{"compound": "BaYCuTe₂Se", "space_group": "Cmcm, orthorhombic", "system": "vacant Te site (Va(Te))", "method": "r2SCAN+rVV10 with HSE06 band edges", "remark": "further charges may be stable", "number of unpaired electrons in the +2 charge state": 0.00, "number of unpaired electrons in the +1 charge state": 1, "number of unpaired electrons in the 0 charge state": 0.00}
{"compound": "AgInAl4Se8", "space_group": "C2", "method": "r2SCAN+rVV10", "atomic volume [Å3/atom]": 25}
{"compound": "Ru2Cu4Si", "space_group": "Cmc21", "method": "DFT (r2SCAN)", "atomic volume [Å3/atom]": 12}
{"compound": "orthorhombic Ag₃Sn(100) on a cubic InSb(110) substrate", "method": "r2SCAN+rVV10", "remark": "this method failed a lab check: work of separation", "work per unit area to separate the interface into two free surfaces [J/m2]": 0.83}
{"compound": "Ru7IrO16", "space_group": "Immm", "system": "(011) surface, ending in half a plane of RuO2 over O, Ru, O, RuO2, O, Ru, O and IrO2", "method": "DFT (r2SCAN)", "work function [eV]": 5.3}
{"compound": "Ca₆Sb₂AsP", "space_group": "P2₁/c, monoclinic", "system": "Li-for-Ca substitution (Li(Ca)), 4e site, x = 0.37, y = 0.05, z = 0.25, in the growth limit that most favours the defect", "method": "r2SCAN+rVV10 with HSE06 band edges", "remark": "further charges may be stable", "formation energy E_f of the defect with charge 0 for a Fermi level at the top of the valence band [eV]": 1.61, "formation energy E_f of the defect with charge -1 for a Fermi level at the top of the valence band [eV]": 1.91}
{"compound": "Mg8PtGa2", "space_group": "C2/m", "method": "DFT (r2SCAN)", "average Bader volume of Mg [Å³]": 7.8, "average Bader volume of Pt [Å³]": 56.6, "average Bader volume of Ga [Å³]": 48.3}
{"compound": "NaCdInCl₄", "space_group": "P2₁/m, monoclinic", "method": "r2SCAN+rVV10", "distance to the convex hull [meV atom⁻¹]": 100, "cohesive energy [eV atom⁻¹]": 2.90, "mass density [g/cc]": 3.37}